CrIrCl6 (C2, No. 5)
functional: r²SCAN+U+rVV10
me*: 5.40 m_0

CsSmCdSe3 (Cmcm, No. 63), lattice parameters and atomic positions from r2SCAN+rVV10
functional: HISS
remark: 4f levels left out
theoretical lowest direct bandgap: 3.44 eV
measured: band gap = 2.47 eV (single crystal, (010) face)

Tl2Ag2UTe4 (C2/m, No. 12)
functional: HSE06
theoretical lowest direct bandgap: 1.36 eV

NbNi2As3 (Pnma)
functional: r²SCAN+rVV10
E_form: -0.38 eV per atom

C14H12Cl2Cu2N6 (C2/c, No. 15)
functional: r²SCAN+rVV10
energy above the ground-state hull: 267 meV atom⁻¹
atomisation energy per atom: 4.91 eV per atom
density: 2.15 g/cm^3

Rb3IO5 (Cmcm, No. 63)
functional: r²SCAN
energy above the ground-state hull: 0.0 meV atom⁻¹
atomisation energy per atom: 3.20 eV per atom
density: 4.40 g/cm^3
E_form (SOC): -1.228 eV per atom

Y3Mg3Rh2Cu (P-62m)
functional: r²SCAN
real relative permittivity (n² − k²) at 633 nm: -4.8
imaginary relative permittivity (2nk) at 633 nm: 20

Be8HfZr3 (Fmmm, No. 69)
functional: r²SCAN+SOC
mean density of states in a window of roughly ±0.4 eV centred on EF: 0.595 states/eV per atom

Rh2PdIn4 (I4/mmm, No. 139)
functional: r²SCAN
principal EFG component Vzz at the In site: 15.4 ×10²¹ V/m²
quadrupole asymmetry parameter for indium: 0.43
magnitude of the In quadrupole coupling constant: 287 MHz
highest In NQR frequency: 47.0 MHz

Tl4OIF (P2_1/m, No. 11)
functional: r²SCAN+rVV10
energy above the ground-state hull: 70 meV atom⁻¹
atomisation energy per atom: 3.06 eV per atom
density: 8.00 g/cm^3
E_form (SOC): -0.894 eV per atom

PbCd2SeTe2 (P3m1, No. 156)
functional: HSE06
a: 4.587 Å
unit-cell edge length c: 24.14 Å
density: 5.785 g/cm^3
mean distance to the closest neighbouring atom: 2.826 Å
shortest Te–neighbor distance in the first coordination shell: 2.809 Å
longest Te bond length in the first coordination shell: 3.279 Å

BaPd3Si (Imma, No. 74)
functional: r²SCAN
real relative permittivity (n² − k²) at 633 nm: 3.6
imaginary relative permittivity (2nk) at 633 nm: 18

Mg5Ag6Pb (Immm)
functional: r²SCAN
compression modulus: 67 GPa

VPd9Sn2 (P4/mmm, No. 123)
functional: r²SCAN
average QTAIM atomic volume of V: 10.3 Å^3
average QTAIM atomic volume of Pd: 16.1 Å^3
average QTAIM atomic volume of Sn: 15.4 Å^3

Ti2FeAl (F-43m)
functional: r²SCAN
magnetic moment per atom: 0.25 Bohr magnetons per atom

Ag2Al (Cm, No. 8)
functional: r²SCAN
ħω_p: 6.77 eV
square root of the mean-square Fermi velocity: 10.8 ×10⁵ m/s
product of resistivity and mean free path: 12.1 ×10⁻¹⁶ Ω m²
lowest Drude plasma frequency: 6.30 eV
ħω_p (max): 7.08 eV
resistivity–mean free path product along the best axis: 11.2 ×10⁻¹⁶ Ω m²

VNi4Zn (C2/m, No. 12)
functional: r²SCAN
elastic stiffness C46: -34.6 GPa

YRh2Sn (Fm-3m, No. 225)
functional: r²SCAN
first-neighbor distance r(Rh–Sn): 2.86 Å
first-neighbor distance r(Y–Rh): 2.86 Å

BaMg4Zn (Pmma, No. 51)
functional: r²SCAN
elastic stiffness C11: 42.9 GPa
elastic stiffness C12: 26.7 GPa
elastic stiffness C13: 19.9 GPa
elastic stiffness C22: 48.6 GPa
elastic stiffness C23: 21.9 GPa
elastic stiffness C33: 36.3 GPa

GdPd3As2 (C2/m)
functional: r²SCAN
Fermi-level density of states: 0.43 per eV per atom

K5AuI4 (I4/mmm, No. 139)
functional: r²SCAN
frequency of the lowest Γ-point optical mode (negative values denote imaginary frequencies): 16.46 cm-1
⟨ε∞⟩: 2.909
mean long-wavelength refractive index: 1.706
refractive index difference ne − no: -0.008

Ti2VIn (P4/mmm), (100) surface, ending in half a plane of Ti over VIn
functional: r²SCAN
work function φ: 3.46 eV

YBiCoO6 (Pbcn, No. 60)
functional: r²SCAN+U+rVV10
maximum atomic magnetic moment μ_max: 0.92 μB
net magnetization: 0.00 T
energy of the lowest non-ferromagnetic order relative to the ferromagnetic state: -2 meV per magnetic atom

Mn2OF3 (Cmcm, No. 63)
functional: r²SCAN+U
O local moment: -0.05 μB